Computed values

Tl2PbV3F12 in C2/m
functional: r2SCAN+U
average Bader volume of Tl: 32.3 Å^3
average Bader volume of Pb: 20.7 Å^3
average Bader volume of V: 8.4 Å^3
average Bader volume of F: 14.3 Å^3

AuLaSrGe in F-43m
functional: r²SCAN
average Bader volume of Sr: 18.8 Å^3
average Bader volume of La: 23.9 Å^3
average Bader volume of Au: 32.3 Å^3
average Bader volume of Ge: 34.0 Å^3

CrIn2BiS6 in P2_1/m
functional: r2SCAN+rVV10
average Bader volume of Bi: 22.5 Å^3
average Bader volume of In: 15.1 Å^3
average Bader volume of Cr: 12.2 Å^3
average Bader volume of S: 27.8 Å^3

K2AgBiF6 in P21/c
functional: r²SCAN
average Bader volume of K: 19.8 Å^3
average Bader volume of Ag: 20.5 Å^3
average Bader volume of Bi: 17.5 Å^3
average Bader volume of F: 17.1 Å^3

SnRh2Te in P2_1/c
functional: r²SCAN
average Bader volume of Rh: 17.9 Å^3
average Bader volume of Sn: 18.4 Å^3
average Bader volume of Te: 21.3 Å^3

C6H6BrFeNO3S2 in P21/c
functional: r2SCAN+rVV10
average Bader volume of Br: 38.8 Å^3

Ca4Ti4O11 in P1
functional: r2SCAN+U
average Bader volume of Ca: 11.7 Å^3
average Bader volume of Ti: 8.9 Å^3
average Bader volume of O: 13.1 Å^3

EuGe2-type CaSi2 in P-3m1
functional: r²SCAN
average Bader volume of Ca: 14.5 Å^3
average Bader volume of Si: 24.9 Å^3

SrIrSb2 in Immm
functional: r2SCAN+rVV10
average Bader volume of Sr: 18.7 Å^3
average Bader volume of Ir: 25.3 Å^3
average Bader volume of Sb: 27.3 Å^3

W4TbNa5O16 in I4_1/a
functional: r²SCAN
average Bader volume of Na: 8.9 Å^3
average Bader volume of Tb: 13.2 Å^3
average Bader volume of W: 10.7 Å^3
average Bader volume of O: 16.6 Å^3

Ba5Au4Zn in P4/mmm
functional: r²SCAN
average Bader volume of Ba: 28.1 Å^3
average Bader volume of Au: 36.4 Å^3
average Bader volume of Zn: 35.0 Å^3

Zn2LaAsN in Cmcm
functional: r²SCAN
average Bader volume of La: 20.8 Å^3
average Bader volume of Zn: 13.3 Å^3
average Bader volume of As: 22.7 Å^3
average Bader volume of N: 15.6 Å^3